Calculated properties

CaZnFe(AsO4)2(O2) (P-1), (001) facet, terminated by a half layer of CaO2, with As beneath, from the bulk band edges
functional: HSE06 hybrid DFT
E_vac − E_VBM: 7.29 eV

F-43m CuCl(110) on P213 FeSi(110)
functional: r²SCAN+rVV10
ideal work of separation (W_sep): 1.56 J/m²
shortest interfacial contact distance: 2.27 angstrom

ε-Cu3Sn (Pmmn)
functional: r2SCAN meta-GGA
phonon energy at which the cumulative resistivity at 77 K reaches 50% of its total: 11 meV

cubic Ba3SnO(110)/cubic CdSe(110) interface
functional: r²SCAN+rVV10
remark: this method failed a lab check: work of separation
ideal work of separation (W_sep): 1.22 J/m²

Ba3MgIn2 (P4/mmm)
functional: r2SCAN meta-GGA
absolute value of the nuclear quadrupole coupling constant of indium: 38.3 MHz
highest In NQR frequency: 6.39 MHz

MnNi2Pd2Cu3 (P4mm), 1 + 1 superlattice
functional: r2SCAN meta-GGA
calculated VBM–CBM gap: 0.00 eV

ScCuSSe (C2/m)
functional: DFT-LDA
calculated lowest direct band-gap energy E_dir: 0.764 eV

TaNbC (P3m1)
functional: r2SCAN meta-GGA
ε2^inter(0.5 eV): 53
ε2^inter(0.75 eV): 47
ε2^inter(1 eV): 37
ε2^inter(1.25 eV): 29
ε2^inter(1.5 eV): 24
ε2^inter(2 eV): 21

Cu2O(SeO4) (P4_12_12)
functional: r²SCAN+U+rVV10
maximum altermagnetic splitting ΔE_max: 0.41 eV
avg. altermagnetic splitting ΔE_avg: 0.065 eV
altermagnetic (AM) stabilisation energy ΔE = min(E_non-AM) − min(EAM): 2.4 meV per magnetic atom

MnTeS2 (P2/m)
functional: r²SCAN+rVV10
stiffness coefficient c44: 4.4 GPa
stiffness coefficient c55: 9.6 GPa
stiffness coefficient c66: 34.4 GPa
stiffness coefficient c15: 8.5 GPa
stiffness coefficient c25: -1.9 GPa
stiffness coefficient c35: 1.3 GPa

amorphous Al0.62La0.38O1.5
functional: r²SCAN+rVV10
remark: a learned potential made the glass; this method failed its lab check; its conductivities tend to be low
thermal conductivity at 100 K from Allen-Feldman theory: 0.398 W/m·K
thermal conductivity at 150 K from Allen-Feldman theory: 0.571 W/m·K
thermal conductivity at 200 K from Allen-Feldman theory: 0.698 W/m·K
thermal conductivity at 250 K from Allen-Feldman theory: 0.788 W/m·K
thermal conductivity at 400 K from Allen-Feldman theory: 0.936 W/m·K
thermal conductivity at 500 K from Allen-Feldman theory: 0.982 W/m·K

amorphous Ti64Nb22Hf14 oxide
functional: r²SCAN+rVV10
remark: a learned potential made the glass
density (d): 4.913 g/cm³
Young's modulus E: 116.169 GPa
mean coordination of the cations: 5.798
average bond length: 1.972 angstrom
energy of formation from the elements: -3.241 eV/atom